{"formula": "1T-PdSe₂(11-20) surface", "case": "film thickness 3.8 Å", "xc": "HISS", "remark": "doubtful", "CBM depth below vacuum [eV]": 4.54, "experiment": "PdSe2 (Pbca): surface electron affinity 4.35 eV (nanostructure, 10.5 nm thick nanosheet)"}